## Hf3N4 (C2/m), Lu(Hf) (site 2 of 2), 1 in 12
PBEsol results
remark: doubtful
net spin moment of the cell: 0.491 μB
largest spin moment on one atom: 0.051 μB

## ordered Rb1.5K0.5AuSb (Pm), neutral Va(Rb) (site 3 of 3), 32-atom cell
vdW-DF2 results
remark: doubtful: the moment doesn't fit the electron count, so bands are partly filled on this k-mesh
net spin moment of the cell: 0.583 μB
largest spin moment on one atom: 0.039 μB